Calculated properties

Compound  Space group  Functional  Elastic constant C$_{44}$ [GPa]  Elastic constant C$_{55}$ [GPa]  Elastic constant C$_{66}$ [GPa]
Cu$_3$TaTe$_2$Se$_2$  Cmm2, #35  r2SCAN+rVV10  23.7  22.1  27.6